First-principles data

According to linear response in r2SCAN, orthorhombic praseodymium monosilicide (Pnma) has a total EPC strength of 0.40.

According to r2SCAN+rVV10, tetragonal BaSnP (P4/nmm) has a plasma energy ħω_p of 3.77 eV, a √⟨v_F²⟩ of 7.12 ×10⁵ m/s, a figure of merit ρ0λ of 28.3 ×10⁻¹⁶ Ω m², a lowest free-carrier plasma energy of 1.88 eV, a maximum plasma frequency of 4.42 eV and a resistivity–mean free path product along the best axis of 21.7 ×10⁻¹⁶ Ω m².

According to r²SCAN, orthorhombic AgTeO4 (Pca21) has a zz component of the Ag electric-field-gradient tensor in its principal axis system of -8.09 ×10²¹ V/m², a quadrupole asymmetry parameter for silver of 0.78, a zz component of the Te electric-field-gradient tensor in its principal axis system of -17.6 ×10²¹ V/m² and a quadrupole asymmetry parameter for tellurium of 0.21.

At the r2SCAN+rVV10 level, trigonal BaLaPt (P-3m1) shows a ΔEf of -0.71 eV per atom.

At the r2SCAN+D4 level, tetragonal AgAlSiS4 (I-4) (+1% biaxial strain in (001), no Poisson relaxation) shows a static dielectric constant κ of 7.4.

At the HSE level, the (10-11) surface of CaAl2As2O7 (R32) (ending in half a plane of Ca over O, from the bulk band edges) shows a surface electron affinity (EA) of 0.79 eV.

At the r²SCAN level, a neutral vacancy on the O sublattice in X2 phase yttrium orthosilicate (8f site at (0.2, 0.15, 0.68), O-rich conditions) shows an E_f (unrelaxed) of 6.56 eV and a change in net magnetisation of 0.0 Bohr magnetons.

At the r²SCAN level, Zr3BeB5 (P-62m) shows a magnetization M of 0.00 Bohr magnetons per atom.

At the r2SCAN+rVV10 shifted to the HSE06 gap level, monoclinic C12H8N4Nd2O14 (C2/c) (remark: 4f levels left out) shows a threshold energy for direct absorption of 1 per micrometer of 4.58 eV, a calculated absorption onset energy minus bandgap of 0.04 eV, a threshold energy for direct absorption of 10 per micrometer of 4.67 eV, a coefficient of direct absorption for 589 nm light of 0.00 per μm and an ideal solar cell efficiency for a 0.5 μm thick absorber with direct absorption only of 0.0 %.

At the r²SCAN level, tetragonal Ca2Pt4GeSb3 (P-4m2) shows a density of states at the Fermi energy including spin-orbit interaction of 0.49 per eV per atom.

According to r²SCAN, tetragonal PrZnSbO (P4/nmm) has an electron polaron coupling constant α of 0.597, an electron polaron stabilization energy of 19 meV, an electron effective mass including polaronic renormalisation of 0.21 m_e, a Frohlich coupling strength for holes of 0.988, a binding energy of the hole polaron of 32 meV and an effective mass of the hole polaron of 0.42 m_e.

According to r²SCAN, rhombohedral Cs2Pb(CO3)2 (R-3m) has a zz component of the Cs electric-field-gradient tensor in its principal axis system of 10.4 ×10²¹ V/m², a quadrupole asymmetry parameter for cesium of 0.00, a size of the Cs NMR quadrupolar coupling CQ of 0.865 MHz, a position of the highest-frequency peak in the cesium NQR spectrum of 0.185 MHz, a zz component of the Pb electric-field-gradient tensor in its principal axis system of 12.6 ×10²¹ V/m² and a quadrupole asymmetry parameter for lead of 0.00.

At the r2SCAN+U level, monoclinic (NH4)2NaVF6 (C2/m) shows a Curie–Weiss θ of -0.48 K.

At the r2SCAN+SOC level, a (001)-oriented surface of monoclinic VPt4Pd2 (C2/m) (12.2 Å slab) (remark: doubtful: it includes the strain energy of another functional's geometry) shows a surface energy γ of 2.00 J m⁻².

According to HSE, a (101)-oriented surface of tetragonal Al2GeTe (I-42d) (top layer a half layer of Al, then Te, from the bulk band edges) has a surface ionisation energy of 5.07 eV.

At the r²SCAN level, FePt2Cu (I4/mmm) shows a density of states at the Fermi energy including spin-orbit interaction of 0.41 per eV per atom and a spin-orbit-corrected cohesive energy E_coh of 5.01 eV per atom.